Calculated properties

GdRu2B2 (Fddd, no. 70); r²SCAN; Bader volume averaged over Gd sites: 17.0 Å3; Bader volume averaged over Ru sites: 17.6 Å3; Bader volume averaged over B sites: 9.9 Å3
Zr3Cu2Zn3 (P-62m, no. 189); r²SCAN; Bader volume averaged over Zr sites: 15.4 Å3; Bader volume averaged over Cu sites: 17.3 Å3; Bader volume averaged over Zn sites: 18.9 Å3
ScCu4Sn (F-43m, no. 216); r²SCAN; Bader volume averaged over Sc sites: 11.0 Å3; Bader volume averaged over Cu sites: 13.7 Å3; Bader volume averaged over Sn sites: 21.4 Å3
V3Rh7 (C2/m); r²SCAN; Bader volume averaged over V sites: 9.3 Å3; Bader volume averaged over Rh sites: 15.3 Å3
C8H14Br2N2O2 (P2_1/c, no. 14); r²SCAN+rVV10; Bader volume averaged over C sites: 7.8 Å3; Bader volume averaged over H sites: 5.7 Å3; Bader volume averaged over O sites: 16.4 Å3; Bader volume averaged over N sites: 14.1 Å3; Bader volume averaged over Br sites: 36.0 Å3
Ni3Cu (Cmmm, no. 65); r²SCAN; Bader volume averaged over Ni sites: 10.8 Å3; Bader volume averaged over Cu sites: 10.5 Å3
Fr2InBr5 (I4mm, no. 107); r²SCAN+rVV10; Bader volume averaged over Fr sites: 43.8 Å3; Bader volume averaged over In sites: 17.1 Å3; Bader volume averaged over Br sites: 40.1 Å3
CaRuPdSi2 (I-4m2, no. 119); r²SCAN; Bader volume averaged over Ca sites: 12.9 Å3; Bader volume averaged over Ru sites: 20.2 Å3; Bader volume averaged over Pd sites: 19.5 Å3; Bader volume averaged over Si sites: 15.9 Å3
Ca2NF (R-3m, no. 166); r²SCAN; Bader volume averaged over Ca sites: 12.8 Å3; Bader volume averaged over N sites: 19.4 Å3; Bader volume averaged over F sites: 16.2 Å3
Sr3P2F (C2/c); r²SCAN+rVV10; Bader volume averaged over Sr sites: 20.1 Å3; Bader volume averaged over P sites: 40.5 Å3; Bader volume averaged over F sites: 15.6 Å3
Tl3Pb2BiSe6 (C2/m, no. 12); r²SCAN+rVV10; Bader volume averaged over Tl sites: 27.0 Å3; Bader volume averaged over Pb sites: 25.0 Å3; Bader volume averaged over Bi sites: 24.2 Å3; Bader volume averaged over Se sites: 30.8 Å3
EuAg2Al3 (P6/mmm, no. 191); r²SCAN; Bader volume averaged over Eu sites: 20.2 Å3; Bader volume averaged over Ag sites: 24.0 Å3; Bader volume averaged over Al sites: 16.4 Å3
SrZn13 (Fm-3c, no. 226); r²SCAN; Bader volume averaged over Sr sites: 19.4 Å3; Bader volume averaged over Zn sites: 15.5 Å3
Sc3PbC (Pm-3m, no. 221); r²SCAN; Bader volume averaged over Sc sites: 11.8 Å3; Bader volume averaged over Pb sites: 40.5 Å3; Bader volume averaged over C sites: 18.1 Å3
Rb3MgCd2F9 (P-3m1); r²SCAN; Bader volume averaged over Rb sites: 23.8 Å3; Bader volume averaged over Mg sites: 4.5 Å3; Bader volume averaged over Cd sites: 13.6 Å3; Bader volume averaged over F sites: 14.8 Å3
LaMnN3 (C2/m, no. 12); r²SCAN; Bader volume averaged over La sites: 20.1 Å3; Bader volume averaged over Mn sites: 10.3 Å3; Bader volume averaged over N sites: 13.5 Å3
SrAuScSe3 (Pnma, no. 62); r²SCAN; Bader volume averaged over Sr sites: 19.0 Å3; Bader volume averaged over Au sites: 21.9 Å3; Bader volume averaged over Sc sites: 10.9 Å3; Bader volume averaged over Se sites: 31.0 Å3
La2Au7Zn12 (P-3, no. 147); r²SCAN; Bader volume averaged over La sites: 22.3 Å3; Bader volume averaged over Au sites: 24.6 Å3; Bader volume averaged over Zn sites: 14.4 Å3
Ti12Zn3Sb (Pmmm, no. 47); r²SCAN; Bader volume averaged over Ti sites: 14.2 Å3; Bader volume averaged over Zn sites: 22.0 Å3; Bader volume averaged over Sb sites: 27.8 Å3
Ag9Zn2Al (P4/mmm, no. 123); r²SCAN; Bader volume averaged over Ag sites: 17.6 Å3; Bader volume averaged over Zn sites: 13.8 Å3; Bader volume averaged over Al sites: 11.9 Å3
Y4SnSe2S (Imma, no. 74); r²SCAN+rVV10; Bader volume averaged over Y sites: 16.2 Å3; Bader volume averaged over Sn sites: 38.4 Å3; Bader volume averaged over Se sites: 32.4 Å3; Bader volume averaged over S sites: 29.0 Å3
Au2NpBr6 (C2/c, no. 15); r²SCAN+rVV10; Bader volume averaged over Au sites: 27.8 Å3; Bader volume averaged over Np sites: 19.8 Å3; Bader volume averaged over Br sites: 35.3 Å3
TbCo4B4 (P4_2/nmc, no. 137); r²SCAN; Bader volume averaged over Tb sites: 13.5 Å3; Bader volume averaged over Co sites: 10.1 Å3; Bader volume averaged over B sites: 8.1 Å3
Na6HF5 (C2/m, no. 12); r²SCAN; Bader volume averaged over Na sites: 8.1 Å3; Bader volume averaged over H sites: 15.7 Å3; Bader volume averaged over F sites: 16.8 Å3